Calculated properties

In2Al2As3Sb (space group Cm); GGA-PBEsol; hole mass (harmonic mean over directions): 0.088 m_e